Calculated properties

compound & space group & system & method & result \\
\hline
MgSnAt4 & C2/m & - & rVV10 & direction-averaged hole mass m_h (harmonic mean) 0.500 m0; modulus of rigidity (Hill average) 8.43 GPa; aggregate Young's modulus Y (VRH) 21.93 GPa; ν_VRH 0.301 \\
Ta2CrFe3 & #166 & - & r2SCAN & formation enthalpy -0.04 eV/atom \\
UPdGa5 & #123 & - & r2SCAN & single-crystal elastic constant C11 188 GPa; single-crystal elastic constant C12 35.0 GPa; single-crystal elastic constant C13 62.8 GPa; single-crystal elastic constant C33 193 GPa; single-crystal elastic constant C44 59.4 GPa; single-crystal elastic constant C66 48.7 GPa \\
FeAlBO4 & Pnma & - & r²SCAN+U & ΔE for O2 release 6.18 eV per molecule; weight fraction released as O2 in the first step 6.8 % \\
Sr2AgAl7 & P4mm & - & r2SCAN & interband imaginary permittivity ε″ at 3 eV 20; interband imaginary permittivity ε″ at 5 eV 4.0 \\
PbCdSTe & #160 & - & r2SCAN & formation enthalpy -0.53 eV/atom \\
AuV2S4 & #44 & (010) surface, terminated by half a plane of Au, with 2 S beneath, from the bulk band edges & r2SCAN & surface ionisation energy 4.98 eV \\
PN2F5 & #1 & - & DD-RSH-CAM & calculated minimum direct band gap 15.64 eV \\